DFT results

[r2SCAN] Cd4 Hg1 O5 (space group C2/m), biaxially strained by +3.6% in the (001) plane: maximum distance from Hg to its first-shell neighbors = 2.565 angstrom, strain along the (001) plane normal = -3.741 %